Computed values

At the r²SCAN+rVV10 level, C26H16CuN4O4 (P-1) shows a formation energy of -0.09 eV per atom.
According to r²SCAN+rVV10, a-Si26.5Ca10.3O63.2 (remark: a learned potential made the glass) has a mean Born charge (Ca) of 2.34 e, a mean Born charge (O) of -1.70 e and a mean Born charge (Si) of 3.14 e.
According to r²SCAN+rVV10, Cu2NaSbS4(1 0 3) (No. 82) (remark: may be polar) has a surface energy of 0.46 J/m².
According to r²SCAN+rVV10, K2CaZr(C2O4)4·8H2O(1 0 0) (No. 82) (O termination above O (out of 3 O), C, half a plane of H, C, 2 O (out of 3 O), O, 2 H, 2 O and O, from the bulk band edges) has a surface electron affinity of 3.82 eV.